First-principles data

According to vdW-DF3-opt2, KF5 [Fmm2] has a unit cell volume (24 atoms) of 350.6 Å³.

At the PBEsol level, fluorite-type PbF₂ shows a unit cell volume (12 atoms) of 204.6 Å³.

According to r2SCAN+U, monoclinic WCl₄ [C2/m, no. 12] has a unit cell volume (10 atoms) of 266.7 Å³.

At the PBEsol level, cubic HfPtNiGa [F-43m, no. 216] shows a unit cell volume of 240.7 Å³ and a number of formula units Z of 4.